Calculated properties

Q: What does r2SCAN+U give for NaLiMoCl₆ (P-31c, no. 163)?
A: The computed E_gap is 0.96 eV.

Task: estimate the r2SCAN result for Pb₃CdRu₄O₁₄ (12-32) (R-3m, no. 166).
Answer: γ_surf 1.08 J/m2

Task: estimate the r2SCAN result for antifluorite Na₂O.
Answer: isochoric specific heat capacity (298 K) 1.07 J g⁻¹ K⁻¹

Q: What does r2SCAN+SOC give for a neutral Al-on-Cu antisite defect (13-fold site) in IrAgCu₂Al₄ (P3m1, no. 156) (pure-element reservoirs, 32-atom supercell)?
A: The formation enthalpy is 0.34 eV.

Task: estimate the HSE06 result for the (100) surface of YAlGeO5 (Pbam) (ending in half a plane of Al2O2 over 2 O, from the bulk band edges).
Answer: surface ionization potential (IP) 7.26 eV

Q: What does r2SCAN give for Y₃ZnAl₂ (P4/mmm, no. 123)?
A: The elastic tensor component C11 is 98.0 GPa, the elastic tensor component C12 is 45.9 GPa, the elastic tensor component C13 is 53.7 GPa, the elastic tensor component C33 is 92.0 GPa, the elastic tensor component C44 is 66.6 GPa and the elastic tensor component C66 is 65.8 GPa.

Task: estimate the r2SCAN result for Si₂ON₂ (010) (Cmc2₁, no. 36) (outermost layer 2 N, subsurface 2 Si).
Answer: displacement of surface nitrogen atoms away from the middle of the slab 0.02 Å

Task: estimate the HSE06 result for Zr₃AlO (Cmcm, no. 63) ((001) plane strained biaxially by +1.5%).
Answer: cell volume per atom 17.4 Å³/atom

Task: estimate the HSE06 result for CsBa₂BiO₅ (Immm, no. 71).
Answer: computed E_gap 2.81 eV

Q: What does r2SCAN give for Mg₂Ir₂Ge (011) (Immm, no. 71) (outermost layer half a layer of Ge, subsurface Ir)?
A: The WF is 4.49 eV.

Q: What does r2SCAN give for Cr₃GaN (P-4m2, no. 115)?
A: The N 2p orbital occupancy per atom is 4.3 and the EF-referenced center of mass of the occupied N 2p partial DOS is -5.87 eV.

Q: What does r2SCAN give for CaLaCuSe₂S (010) (Cmcm, no. 63) (outermost layer Ca, subsurface 2 Se, from the bulk band edges)?
A: The surface ionization potential (IP) is 3.99 eV.

Task: estimate the r2SCAN result for Li₃OsCl₈ (C222, no. 21).
Answer: energy above the convex hull 41 meV per atom, atomisation energy per atom 3.24 eV atom⁻¹, crystallographic density Dx 2.97 g/cc and E_form (SOC) -1.305 eV atom⁻¹

Q: What does r2SCAN give for the (001) surface of Sr2CaWO6 (P21/c)?
A: The γ_surf is 1.11 J/m2.

Q: What does r2SCAN+U give for CuZnP2O7 (P-1)?
A: The energy above the convex hull is 0.0 meV per atom and the crystallographic density Dx is 4.23 g/cc.

Task: estimate the r2SCAN result for the 121Sb Mössbauer spectrum of Sr2Rh4AuSb3 (P-4m2).
Answer: mean isomer shift δ with respect to InSb 1.63 mm/s